First-principles data

Calculations on AgPtF6 (P-1) with r2SCAN yield a unit cell volume of 218.1 Å³ and a number of atoms in the cell of 16. With vdW-DF3-opt1, we obtain for Zr2ZnN (Cmcm) a unit cell volume of 244.6 Å³ and a number of atoms in the cell of 16. Calculations on ScAlN2 (R3m) with PBEsol yield a unit cell volume (hexagonal axes) of 147.9 Å³, a number of atoms in the cell of 12 and a volume per atom of 12.33 Å³. With r2SCAN, we obtain for LiCu2 (P6/mmm) a unit cell volume of 36.98 Å³ and a number of atoms in the cell of 3.